r²SCAN+U run on MnO4W (Cmcm) finished: E_above_hull = 74 meV/atom, theoretical density = 5.84 g/cm3; vs experimental value: MnO4W (huebnerite, P2/c): density 7.23 g/cm³ (298 K)